Nb-V-Co compound NbV4Co in F-43m, #216 by PET-OMat-S (machine-learned potential) -> speed of sound (longitudinal, polycrystalline) 5.793 km/s, shear sound speed (polycrystalline) 2.675 km/s, θD from elastic constants 370.7 K